Computed values

## Pt(111) on VSi2(11−21)
r2SCAN+rVV10 results
remark: this method failed its lab check
work of separation: 4.46 J/m²
work of adhesion (at most twice the metal's surface energy): 4.20 J/m²
contact angle: 0 degrees

## CaBi2O4 (C2/m), interstitial Bi
r2SCAN with HSE06 band edges results
remark: further charges may be stable
emission width at 300 K (hole capture at charge -1): 0.45 eV